Simulation summary

LaBiAl2O6 [I-42m]
functional: GGA-PBE
unit cell volume (20 atoms): 221.1 Å³

Fe5Co2Pd2Pt [Amm2]
functional: SevenNet-0 (machine-learned potential)
unit cell volume (20 atoms): 262.3 Å³
volume per atom: 13.11 Å³

Ba2In2Bi2Sb [C2/m]
functional: r²SCAN+rVV10
cell volume V: 491.7 Å³
number of atoms in the cell: 14

Ca2MgS3 [P-3m1]
functional: HSE
conventional cell volume: 127.1 Å³
number of atoms in the cell: 6

Sc2CSe [R-3m]
functional: r²SCAN
unit-cell volume (hexagonal axes): 196.0 Å³
number of atoms in the cell: 12

AgCu3F6 [C2/m]
functional: r²SCAN+U
cell volume V: 248.0 Å³
number of formula units Z: 2

In2AlPAs2 [I-4m2]
functional: GGA-PBE
cell volume: 318.4 Å³
number of atoms in the cell: 12

Cd4ZnTe5 [I-4m2]
functional: rev-vdW-DF2
unit-cell volume: 694.0 Å³
number of formula units Z: 2